Simulation summary

hexagonal K2CrF6 / r2SCAN+rVV10 / mass that the first step gives off as F2 7.8 %